| Formula | Symmetry | Theory | Total magnetic moment per atom [μB per atom] |
|---|---|---|---|
| Ba6AgGa2 | Immm | r2SCAN | 0.15 |